Computed values

compound; symmetry; method; cell volume (hexagonal axes, 42 atoms) [Å³]
In5B2N7; R3m; PET-OMat-S (machine-learned potential); 555.7